DFT results

## tetragonal Ta2La3O2N5 (I4/mmm, No. 139)
r2SCAN results
dE_g/dP: 2.7 meV/GPa
calculated dE_g/d ln V: -0.54 eV
calculated rate of change of the minimum vertical gap with the natural logarithm of volume: 0.84 eV
modulus of hydrostatic compression: 204 GPa